Calculated properties

compound & space group & theory & result \\
\hline
Ru₅AgCo₄ & P4/mmm & PET-OMat-S (machine-learned potential) & unit-cell volume (10 atoms) 129.1 Å³ \\
Ba2YNi3O7 & Pmmm & PBE+U & unit cell volume 177.1 Å³; number of formula units Z 1 \\